{"formula": "TiRh2Si", "sg": "I4/mmm", "case": "(100) surface, 7.8 Å film", "xc": "r²SCAN", "density of states within about 0.2 eV of the Fermi energy [states/eV per atom]": 0.594}
{"formula": "In5AlP4As2", "sg": "P3m1", "case": "under biaxial strain of +1% in the (11-20) plane", "xc": "HSE06", "theoretical minimum direct band gap [eV]": 0.873, "elastic strain energy [meV atom⁻¹]": 2.172, "average of the two in-plane principal stresses (tension taken as positive) [GPa]": 1.345}
{"formula": "Zr6CuCd2", "sg": "P-62m", "xc": "GGA-PBEsol", "modulus of rigidity (G) [GPa]": 29, "Young's modulus of elasticity [GPa]": 80}
{"formula": "Ga4SnS7", "sg": "Pc", "case": "S vacancy, site 2a at 0.36 0.42 0.69", "xc": "HSE06", "remark": "further charges may be stable", "transition level (2+/0) above Ev [eV]": 0.90, "transition level (2+/0) below Ec [eV]": 2.34, "transition level (0/2-) above Ev [eV]": 2.57, "transition level (0/2-) below Ec [eV]": 0.68}
{"formula": "CsRbPtS2", "sg": "Imm2", "xc": "r2SCAN+rVV10 shifted to the HSE06 gap", "RI at 589 nm (along a)": 2.77, "index of refraction along b at a wavelength of 589 nm": 2.36, "n (E ∥ c, λ = 589 nm)": 2.10}
{"formula": "Sc4Ir3Ag", "sg": "P4/mmm", "xc": "r²SCAN", "3d-projected electron count per Sc site in the occupied bands": 1.9, "normalized first moment of the occupied Sc 3d projected density of states about EF [eV]": -2.77, "5d-projected electron count per Ir site in the occupied bands": 8.1, "normalized first moment of the occupied Ir 5d projected density of states about EF [eV]": -3.12, "4d-projected electron count per Ag site in the occupied bands": 9.8, "normalized first moment of the occupied Ag 4d projected density of states about EF [eV]": -5.34}
{"formula": "MnAuAl", "sg": "P4/mmm", "xc": "r²SCAN", "saturation magnetization [T]": 0.93, "spin polarization of the density of states at the Fermi level [%]": -19}
{"formula": "Mg2MnTaN4", "sg": "P2/m", "xc": "r²SCAN", "optical reflectivity R at 450 nm [%]": 33, "optical reflectivity R at 550 nm [%]": 29, "optical reflectivity R at 633 nm [%]": 27, "optical reflectivity R at 650 nm [%]": 26}
{"formula": "Mg3NiPd2In3", "sg": "P-62m", "xc": "r²SCAN", "modulus of rigidity (G) [GPa]": 32.9, "Young's modulus of elasticity [GPa]": 87.7, "negative ratio of transverse to axial strain": 0.33, "crystallographic density Dx [g cm⁻³]": 7.06, "bulk modulus B [GPa]": 84.1, "universal anisotropy index A^U": 0.66}
{"formula": "LaNi5Si2", "sg": "Immm", "xc": "r²SCAN", "elastic constant C11 [GPa]": 210, "elastic constant C12 [GPa]": 100, "elastic constant C13 [GPa]": 107, "elastic constant C22 [GPa]": 300, "elastic constant C23 [GPa]": 68.7, "elastic constant C33 [GPa]": 245}
{"formula": "HfW7", "sg": "Im-3m", "xc": "r²SCAN", "modulus of rigidity (G) [GPa]": 130, "Young's modulus of elasticity [GPa]": 340}
{"formula": "CH3ClN4O4", "sg": "P21/c", "xc": "r2SCAN+rVV10", "NN H–N separation [Å]": 1.03, "NN C–H separation [Å]": 1.08, "nearest-neighbour spacing d(N–N) [Å]": 1.28, "NN Cl–O separation [Å]": 1.44}
{"formula": "Cs3Sb2(NO3)3F6", "sg": "C2/c", "xc": "r²SCAN", "E_hull [meV atom⁻¹]": 87, "cohesive energy of the solid [eV per atom]": 3.86, "crystallographic density Dx [g cm⁻³]": 3.76, "SOC-corrected formation energy [eV per atom]": -1.576}
{"formula": "Mg2YPd2", "sg": "I4/mmm", "xc": "GGA-PBEsol", "lowest optical phonon frequency at Γ (imaginary shown as negative) [cm^-1]": 94.07}
{"formula": "Zn3TeS2", "sg": "Cc", "xc": "r2SCAN+rVV10", "remark": "no self-trapped carrier was found", "STH binding energy [eV]": 0.00}
{"formula": "MgAl4", "sg": "Immm", "xc": "r²SCAN", "elastic constant C11 [GPa]": 124, "elastic constant C12 [GPa]": 62.0, "elastic constant C13 [GPa]": 41.0, "elastic constant C22 [GPa]": 121, "elastic constant C23 [GPa]": 54.8, "elastic constant C33 [GPa]": 111}
{"formula": "CaPd4Sn6", "sg": "I-42m", "xc": "r²SCAN", "ε2^inter(0.5 eV)": 99, "ε2^inter(0.75 eV)": 67, "ε2^inter(1 eV)": 25, "ε2^inter(1.25 eV)": 18, "ε2^inter(1.5 eV)": 23, "ε2^inter(2 eV)": 18}
{"formula": "Li2PdO2", "sg": "Immm", "case": "600 K", "xc": "r²SCAN", "upper cut-off frequency enclosing 50% of the integrated spectral thermal conductivity κ(ω) for 100 nm grains [cm^-1]": 119, "upper cut-off frequency enclosing 90% of the integrated spectral thermal conductivity κ(ω) for 100 nm grains [cm^-1]": 260}
{"formula": "Na2CaVO(PO4)2", "sg": "Pnma", "xc": "r2SCAN+U", "average on-site force constant of Na [N/m]": 64, "average on-site force constant of Ca [N/m]": 116, "average on-site force constant of V [N/m]": 474, "average on-site force constant of P [N/m]": 1011, "average on-site force constant of O [N/m]": 331}
{"formula": "CuBTe2", "sg": "Pna21", "xc": "HSE06+D3", "theoretical smallest direct gap [eV]": 1.90, "theoretical band gap with SOC [eV]": 1.54, "crystallographic density Dx [g cm⁻³]": 6.61, "energy relative to the most stable decomposition products [meV atom⁻¹]": 116}
{"formula": "Rb2LiDyBr6", "sg": "Fm-3m", "xc": "r2SCAN+rVV10", "principal EFG component Vzz at the Rb site [×10²¹ V/m²]": 0.00, "principal EFG component Vzz at the Li site [×10²¹ V/m²]": 0.00, "principal EFG component Vzz at the Dy site [×10²¹ V/m²]": 0.00, "principal EFG component Vzz at the Br site [×10²¹ V/m²]": 8.58, "Br quadrupolar asymmetry parameter ηQ": 0.00, "magnitude of the Br quadrupole coupling constant [MHz]": 64.0}
{"formula": "(001) Ti8C2N3 surface", "sg": "C2/m", "case": "terminated by half a layer of N, with 4 Ti beneath", "xc": "r²SCAN", "scalar surface stress ½ Tr f (positive if tensile) [N/m]": 0.6}
{"formula": "BaCoO3", "sg": "Cmcm", "xc": "r2SCAN+U", "principal EFG component Vzz at the Ba site [×10²¹ V/m²]": 9.18, "Ba quadrupolar asymmetry parameter ηQ": 0.96, "magnitude of the Ba quadrupole coupling constant [MHz]": 52.4, "highest nuclear quadrupole resonance frequency of barium [MHz]": 30.0, "principal EFG component Vzz at the Co site [×10²¹ V/m²]": 8.86, "Co quadrupolar asymmetry parameter ηQ": 0.12}
{"formula": "LiLa4CoO8", "sg": "Cmmm", "xc": "r2SCAN+U", "theoretical smallest direct gap [eV]": 2.37}